Simulation summary

r2SCAN+U gives Sr3YFeO6 [R-3c] a K/μ of 1.74, a longitudinal sound velocity vL of 6.11 km s⁻¹, a vt of 3.49 km s⁻¹, an average elastic wave velocity vm of 3.88 km s⁻¹, a TD of 475 K and a minimum lattice contribution to the thermal conductivity of 1.2 W/m-K. LDA gives Sc2SeTe2 [R-3m] (+2.4% biaxial strain in the (0001) plane) a volume per atom of 26.2 Å^3/atom. r2SCAN predicts that HfFe6Si6 [No. 191] has a bulk modulus B of 169 GPa. r2SCAN+rVV10 gives Ba2Sb2O2Se3 [No. 12] an electron density-of-states effective mass of 2.2 m0, a NC (300 K) of 8e+19 cm^-3, an energy separation to the next conduction band of 0.62 eV, a hole effective mass of 0.52 m0, a hole density-of-states effective mass of 0.76 m0 and an effective density of states at the valence band edge at 300 K of 1.7e+19 cm^-3.